DFT results

With DFT-r2SCAN, we obtain for BaSrRu2O8 (R-3) a mean spins with what they induce (Ru) of 2 μB. Calculations on AuV2O6 (P-1) with r²SCAN+U yield a mean spins with what they induce (Au) of 1 μB. With DFT-r2SCAN, we obtain for Sr3Tc2O7 (I4/mmm) a mean spins with what they induce (Tc) of 2.58 μB. Calculations on CrNi2Cu (P4/mmm) with DFT-r2SCAN yield a mean spins with what they induce (Cr) of 2.41 μB. With r²SCAN+U, we obtain for BaMnFeF7 (Cc) a mean spins with what they induce (Mn) of 5 μB and a mean spins with what they induce (Fe) of 5 μB. With r²SCAN+U+rVV10, we obtain for RbVCl3 (P6_3/mmc) a mean spins with what they induce (V) of 3 μB. With DFT-r2SCAN, we obtain for CaLa2IrO6 (P2_1/c) a mean spins with what they induce (Ir) of 1 μB. Calculations on K3Na2RhF9 (C2/m) with DFT-r2SCAN yield a mean spins with what they induce (Rh) of 1 μB.